First-principles data

Q: What does r2SCAN give for Ca₄Cu₂Mn₉O₂₄ [#8]?
A: The total spin moment is 0.00 μB/formula unit.

Task: estimate the mTASK result for CrLuO₄ [#141].
Answer: total magnetic moment 1.00 μB per formula unit

Q: What does r2SCAN+rVV10 give for BiCaO₆SrY [#2]?
A: The magnetic moment is 0.00 μB per formula unit.

Q: What does r2SCAN+rVV10 give for HgAl2Te4 [Cmce]?
A: The net moment per formula unit is 0.00 μB.

Task: estimate the r2SCAN+rVV10 result for Ge₄SSe₃ [#2].
Answer: total magnetic moment 0.00 μB per formula unit

Q: What does r2SCAN give for FFeO₃Se [#14]?
A: The net magnetic moment is 0.00 μB/formula unit.

Task: estimate the r2SCAN+U+rVV10 result for RbVMoBr6 [P3m1].
Answer: total magnetic moment 0.00 μB/formula unit

Q: What does r2SCAN give for Mo6Mn6P7 [P-6]?
A: The total moment μ_tot is 0.00 μB per formula unit.

Task: estimate the r2SCAN result for LaSe₂Th [#166].
Answer: total spin moment per formula unit 0.00 μB

Q: What does PBE+U give for BaCdFe4O8 [Imm2]?
A: The total moment μ_tot is 0.00 μB per formula unit.

Task: estimate the r2SCAN result for BaInMn₄O₇ [#36].
Answer: magnetic moment 0.20 μB/formula unit

Task: estimate the HSEsol result for BGaS₃ [#169].
Answer: net moment 0.00 μB/formula unit

Q: What does r2SCAN+rVV10 give for NiSe₇Ta₂ [#12]?
A: The total spin moment is 0.00 μB/formula unit.

Task: estimate the r2SCAN result for CaCoO₆Sn₂ [#15] (remark: another spin order may be lower).
Answer: magnetic moment per formula unit 3.0 μB

Task: estimate the r2SCAN result for C₂Cr₃Mo [#164].
Answer: total spin moment 0.00 μB per formula unit

Task: estimate the HSE06 result for AlCd₂CuS₄ [#82].
Answer: total magnetic moment per formula unit 0.00 μB

Q: What does r2SCAN+rVV10 give for Br₈CdHg₂Zn [#160]?
A: The magnetic moment is 0.00 μB per formula unit.

Q: What does r2SCAN give for AuGa₈ [#139]?
A: The total spin moment is 0.00 μB/formula unit.

Q: What does r2SCAN give for Mn₂N₉Ti₇ [#225] (remark: the magnetic order is undecided)?
A: The total magnetic moment is 0.00 μB per formula unit.

Task: estimate the r2SCAN result for AlFeMn₂ [#216] (remark: another spin order may be lower).
Answer: net magnetisation per formula unit 9.07 μ_B

Q: What does PBE give for CrNiO₆Ti₂ [#146] (remark: not the ground state)?
A: The magnetic moment is 4.04 μB per formula unit.

Task: estimate the r2SCAN+rVV10 result for AcBiLi [#187].
Answer: net magnetisation per formula unit 0.92 μ_B

Q: What does r2SCAN+rVV10 give for Ge₂Li₂Mo₉O₂₄Y₂ [#160]?
A: The magnetic moment per formula unit is 0.00 μB.

Task: estimate the PBE result for Ge3NiP3 [P21].
Answer: magnetic moment 0.00 μB/formula unit